[PBEsol] CuH2K [I-42d]: cell volume V = 209.2 Å³, number of atoms in the cell = 16
[GAM] Au6BSn2 [Fm-3m]: cell volume V = 693.0 Å³, number of formula units Z = 4
[PBEsol] Co2GeIr2Si3 [Pm]: cell volume V = 102.7 Å³, number of formula units Z = 1
[PBEsol] Cu2Ni [Fm-3m]: cell volume V = 156.1 Å³, number of formula units Z = 4
[LDA] CuSbSn [Pmn2_1]: cell volume V (Z = 2) = 131.4 Å³
[PBEsol] AgCuSn [I4/mmm]: cell volume V = 209.6 Å³, number of formula units Z = 4
[r2SCAN] Ga12La2Rh [P4/nbm]: cell volume V (30 atoms) = 583.5 Å³, volume per atom = 19.45 Å³
[PBEsol] CeAu2Ga2 [I4/mmm]: cell volume V = 196.5 Å³, number of formula units Z = 2, volume per atom = 19.65 Å³
[r2SCAN] O4Rb2Te [I4/mmm]: cell volume V (Z = 2) = 225.5 Å³
[r2SCAN] GeV [P2_13]: cell volume V (Z = 4) = 113.5 Å³
[MACE-MPA-0+D3(BJ) (machine-learned potential)] GaSbTe3 [P2_1/m]: cell volume V (Z = 2) = 312.4 Å³
[r2SCAN+rVV10] KPSn [P6_3mc]: cell volume V = 174.3 Å³, number of formula units Z = 2, volume per atom = 29.05 Å³
[PBEsol] Y2ScGa3O9 [P63]: cell volume V (Z = 2) = 352.0 Å³
[r2SCAN] Ba4BiO8Pb [P2/m]: cell volume V (14 atoms) = 254.5 Å³
[PBEsol] Ba2AuCuP2 [P-6m2]: cell volume V (6 atoms) = 142.3 Å³
[PBEsol] Al6MoTi4W [C2/m]: cell volume V = 368.9 Å³, number of formula units Z = 2